Simulation summary

| compound | symmetry | functional | unit cell volume [Å³] | number of formula units Z |
|---|---|---|---|---|
| Sc3N | C2/m | r2SCAN meta-GGA | 292.8 | 4 |